Calculated properties

Formula, Symmetry, Method, Formation energy per atom [eV/atom]
Mg(SCN)2, C2/m, LDA, -0.25
Al2 Ba1 S2 Se2, "Fddd, orthorhombic", HSE06, -1.57
ordered Sc0.5Al0.5N, "P3m1, trigonal", PET-OMat-S (machine-learned potential), -1.50
C4 Mg1 N4 Se4 Zn1, "R3, rhombohedral", r²SCAN, 0.09